DFT results

| Compound | Symmetry | Method | Remark | Result |
|---|---|---|---|---|
| yttrium boride (YB$_6$) | #221 | GGA-PBEsol | - | magnetic moment per formula unit 0.00 μB |
| Ba$_3$Li$_2$Te$_2$F$_4$ | #139 | r²SCAN | - | net magnetic moment 0.00 μB/formula unit |
| MgV3N | Pm-3m | GGA-PBEsol | - | magnetic moment 0.27 μB per formula unit |
| ThIrGe3 | I4mm | r²SCAN | - | magnetic moment 0.00 μB/formula unit |
| Pb2HfTiO6 | R3 | r²SCAN | - | magnetic moment 0.00 μB per formula unit |
| LaIr2As2 | P4/nmm | r2SCAN+rVV10 | - | total magnetic moment per formula unit 0.00 μB |
| BaMn2SbAs | I4mm | M06-SX | not the ground state | total magnetic moment 9.06 μB per formula unit |
| PtZrIrS5 | C2/m | r2SCAN+rVV10 | - | total magnetic moment 0.00 μB/formula unit |
| Co9ZnGa2 | P4/mmm | GGA-PBEsol | another spin order may be lower | total spin moment per formula unit 12.5 μB |
| CuZn3O4 | Imm2 | GGA-PBEsol | another spin order may be lower | magnetic moment per formula unit 1.00 μB |
| hafnium nickel nitride (HfNi$_2$N) | #129 | r²SCAN | the magnetic order is undecided | magnetic moment per formula unit 0.85 μB |
| Li3Mn2ZnP3 | Imm2 | r2SCAN+rVV10 | - | total magnetic moment 0.00 μB per formula unit |
| Mg$_2$Pt$_5$Zn$_3$ intermetallic | #65 | r²SCAN | - | total spin moment per formula unit 0.00 μB |
| sodium lanthanum actinium sulfide (Na$_2$LaAcS$_4$) | #166 | r2SCAN+rVV10 | - | total magnetic moment 0.00 μB per formula unit |
| strontium palladium oxide (SrPdO$_2$) | #63 | r²SCAN | - | total spin moment 0.00 μB/formula unit |
| silver manganese titanium sulfide (AgMnTiS$_4$) | #74 | GGA-PBEsol | - | magnetic moment 0.00 μB per formula unit |
| tin vanadium chloride (SnVCl$_8$) | #10 | r2SCAN+U+rVV10 | - | net moment 0.00 μB/formula unit |
| KBaI3 | R-3 | r2SCAN+rVV10 | - | total spin moment 0.00 μB per formula unit |
| vanadium titanium tungsten sulfide (V$_2$TiWS$_8$) | #25 | DFT-LDA | another spin order may be lower | total magnetic moment 0.96 μB/formula unit |
| chromium platinum sulfide (CrPt$_3$S$_8$) | #12 | HSE12s | another spin order may be lower | magnetic moment per formula unit 2.69 μB |
| sodium calcium iron oxide (NaCa$_3$FeO$_5$) | #12 | r2SCAN+U | the magnetic order is undecided | magnetic moment 0.00 μB per formula unit |
| PtBe$_4$Al intermetallic | #216 | r²SCAN | - | net magnetic moment 0.00 μB/formula unit |
| TiZrCl$_5$F | #107 | SOGGA | not the ground state | net magnetisation 1.99 μB per formula unit |
| Y4Co7Ga | R-3m | r²SCAN | the magnetic order is undecided | net magnetic moment per f.u. 8.73 μB |